First-principles data

compound, space group, functional, magnetic transition temperature from mean-field theory (MFT) [K], Curie–Weiss θ [K]
SrCu2O3, Cmmm, r2SCAN, 478, -316
Cr2MnKO8, #2, r2SCAN+U, 45, -49